PET-OMat-S (machine-learned potential) gives Ta2Nb2AsN3 in Pmm2 a unit-cell volume of 101.6 Å³ and a number of formula units Z of 1. optB86b-vdW gives ilmenite lithium niobate a volume of the conventional unit cell (hexagonal axes, Z = 6) of 332.8 Å³. r2SCAN meta-GGA predicts that Ag2CdGeO4 in I-4 has a unit-cell volume (16 atoms) of 240.6 Å³ and a volume per atom of 15.04 Å³. r2SCAN meta-GGA gives AuZr3N in Cmcm a volume of the unit cell (Z = 4) of 351.4 Å³. r2SCAN meta-GGA predicts that Ge6Se5Te in C2/m has a cell volume V of 567.8 Å³, a number of formula units Z of 2 and a volume per atom of 23.66 Å³. HSE06 hybrid DFT predicts that MnLi2Br2Cl2 in Pmm2 has a conventional cell volume (14 atoms) of 309.9 Å³. SevenNet-0 (machine-learned potential) predicts that BiSnLi in R-3m has a unit cell volume (hexagonal axes) of 513.8 Å³ and a number of atoms in the cell of 18. r2SCAN meta-GGA predicts that Be2MnC2 in P-3m1 has a unit-cell volume of 37.80 Å³, a number of formula units Z of 1 and a volume per atom of 7.560 Å³.